Simulation summary

formula, space group, system, measured, theory, calculated band gap [eV]
SiC, "Cmmm, #65", shear strain of +2.25% between the [010] and [100] directions, "unstrained SiC (6H, P63mc): band gap 3.02 eV", PBE+D3, 0.0
InB2N3, "P3m1, #156", -, -, GW (G0W0 from PBE), 1.3
LuBi2O4Br, "P4/mmm, #123", -, -, DFT-LDA, 1.2
SnGeSi2O8, Pmmm, -, -, GGA-PBEsol, 2.3
B27-TiB, -, -, "band gap 0 eV (a metal, no gap)", r²SCAN, 0.0
NaBaBiF6, "P3, #143", -, -, G0W0 with spin-orbit coupling, 7.3
Zr2Ni3ZnGa2, "P-4m2, #115", -, -, r2SCAN+rVV10, 0.0
GeSe, -, "two-dimensional crystal, in-plane εxx = εyy = -3%", -, r²SCAN, 0.8